- Cr2DySi2 [I4/mmm, #139]: r2SCAN (remark: metallic, and in good metals electrons carry most of the heat) B/G 1.45, longitudinal sound velocity vL 5.57 km/s, transverse sound velocity 3.34 km/s, mean sound velocity vm 3.69 km/s, Debye characteristic temperature 429 K, κL,min 1.0 W/m·K
- Al2MoPt [P4/mmm, #123]: r2SCAN formation energy -0.61 eV/atom
- film of monoclinic MoO2 (100) on orthorhombic PbZrO3 (011): r2SCAN+rVV10 with HSE06 band edges (remark: this method failed a lab check: a barrier's change between two metals on one substrate) φBn 1.23 eV, φBp 2.30 eV
- AlGa3N4 [Cm, #8], oxygen substitutional on nitrogen, site 2a at 0.44 0 0.77: HSE06 (remark: further charges may be stable) trap level Et − Ev (0/+1) 3.69 eV, trap depth Ec − Et (0/+1) 0.04 eV